Calculated properties

r2SCAN+U+rVV10 predicts that Cs$_{4}$MnCl$_{6}$ in Cc has a mean atomic volume of 35.4 Å³ per atom.
r2SCAN+rVV10 gives BaSrAu$_{2}$As$_{2}$ in P-3m1 an absorptive part of the interband relative permittivity at 3 eV of 10 and an absorptive part of the interband relative permittivity at 5 eV of 7.5.
HSE06 hybrid DFT gives F replacing O (FO) in β-CaSiO$_{3}$ in P-1 (Wyckoff site 2i, x = 0.24, y = 0.63, z = 0.52) an E(+/−) - E$_{VBM}$ of 4.97 eV and an E$_{CBM}$ - E(+/−) of 1.69 eV.
r2SCAN+rVV10 with HSE06 band edges gives a Cd vacancy defect in ordered CdTe0.25Se0.25S0.5 in I-42m a zero-phonon line for hole capture in charge state -2 of 0.92 eV, a relaxation energy E$_{rel}$ (hole capture, initial charge -2) of 0.22 eV, a mean phonon energy of the q → q + 1 hole-capture transition with q = -2 of 8 meV, a S (Huang–Rhys, lower bound) for h⁺ capture at q = -2 of 28.7, a ΔE$_{b}$ (classical, nonradiative hole capture, q = -2) of 0.55 eV and an emission peak energy for radiative hole capture in charge state -2 of 0.70 eV.
HSE06 hybrid DFT predicts that Pd$_{3}$V$_{2}$S$_{8}$ in P-3m1 has a calculated single-layer band gap of 2.74 eV.
r2SCAN meta-GGA predicts that Cu$_{11}$Au$_{7}$Si$_{2}$ in P4/mmm has a calculated band gap of 0.00 eV.
r2SCAN meta-GGA gives La$_{3}$Ta$_{2}$P$_{2}$N$_{4}$ in I4/mmm a λ$_{dip}$ (reflectance) of 420 nm and a reflectance at the dip minimum of 37 %.
HSE06 hybrid DFT gives Rb2AsHCl6 in Cm a calculated band gap of 4.15 eV.
r2SCAN+U predicts that BiMnCrO6 in P42nm has an E$_{hull}$ of 101 meV/atom, a calculated density of 6.97 g/cc and a formation energy E$_{f}$ calculated with spin–orbit coupling (SOC) of -1.591 eV atom⁻¹.
r2SCAN+rVV10 predicts that Ge$_{2}$Se$_{3}$ in R-3m has a monolayer thickness excluding van der Waals radii of 6.25 Å, a single-layer strain on separation from the parent crystal of -0.2 %, a repeat distance per layer in the bulk of 9.26 Å and a min. interlayer contact length of 3.69 Å.
r2SCAN+D3(BJ) predicts that Br replacing Se (BrSe) (next to 1 Ag and 3 Pt) in Pt$_{2}$AgSe$_{4}$ in P2/m (on 1 of 16 sublattice sites) has an energy of substitution of 0.77 eV.
r2SCAN meta-GGA predicts that Ca$_{3}$Pd$_{3}$TlPb$_{2}$ in Amm2 has a Drude plasma energy ħΩ_p of 3.65 eV, an RMS Fermi velocity of 5.41 ×10⁵ m/s, a figure of merit ρ$_{0λ}$ of 21.9 ×10⁻¹⁶ Ω m², a ħω_p,min of 3.42 eV, a maximum plasma energy ħω_p of 4.03 eV and a ρλ product along the best axis of 19.2 ×10⁻¹⁶ Ω m².